Simulation summary

When ZrBeAl (P$\bar{6}$m2, no. 187) is calculated with r²SCAN+rVV10, the total magnetic moment is 0.00 μB/formula unit.
When NbMo3 (Fm-3m) is calculated with r²SCAN, the total magnetic moment per formula unit is 0.00 Bohr magnetons.
When VCo$_4$Ge$_2$ (R$\bar{3}$m, no. 166) is calculated with r²SCAN, the total spin moment is 0.00 μB/formula unit.
We ran r²SCAN+rVV10 on RbCuInCl$_6$ (C2, no. 5) and found that its total magnetic moment is 1.00 μB per formula unit.
We ran HSE06 on Fe$_3$Au$_8$ (C2/m, no. 12) (remark: another spin order may be lower) and found that its total magnetic moment per formula unit is 10.79 Bohr magnetons.
We ran r²SCAN on Mn$_2$ZnGe (P4/mmm, no. 123) and found that its total spin moment is 0.00 μB/formula unit.
When LaNdFe$_2$O$_6$ (Pmc2$_1$, no. 26) is calculated with r²SCAN+U (remark: 4f moments left out), the magnetic moment is 0.00 μB/formula unit.
We ran HSE06 on SrCa$_3$SiN$_4$ (I4$_1$/a, no. 88) and found that its magnetic moment is 0.00 μB per formula unit.
We ran r²SCAN on NbOF (P2$_1$/c, no. 14) and found that its net magnetic moment is 0.00 μB/formula unit.
When MnFeCrTcO$_6$ (R3, no. 146) is calculated with r²SCAN+U, the magnetic moment per formula unit is 0.00 μB.
When Ni$_2$RhAl$_3$ (P4/mmm, no. 123) is calculated with PBEsol, the total spin moment per formula unit is 0.00 μB.
When MnFe4 (Fmmm) is calculated with r²SCAN, the total magnetic moment is 0.00 μB/formula unit.
We ran HSE06 on Mg$_{38}$GeO$_{40}$ (P1, no. 1) and found that its net magnetic moment is 0.00 μB per formula unit.
We ran r²SCAN on W$_7$Mo (R$\bar{3}$m, no. 166) and found that its magnetic moment is 0.00 μB per formula unit.
We ran LDA on B2 CoFe and found that its total spin moment per formula unit is 4.28 μB.
We ran r²SCAN on K$_2$MgGe$_4$ (F$\bar{4}$3m, no. 216) and found that its total magnetic moment is 0.00 μB per formula unit.